DFT-r2SCAN run on monoclinic ordered MnRh2Se1.5S2.5 [Cm, monoclinic] finished: volume of the unit cell (28 atoms) = 530.3 Å³, volume per atom = 18.94 Å³